First-principles data

Formula, Symmetry, Theory, Result
HfPd2Zn, "I4/mmm, no. 139", DFT-r2SCAN, C11 196 GPa; C12 159 GPa; C13 141 GPa; C33 247 GPa; C44 75.5 GPa; C66 106 GPa
La4N2TeSe2, C2/m, r2SCAN+rVV10, C46 -1.7 GPa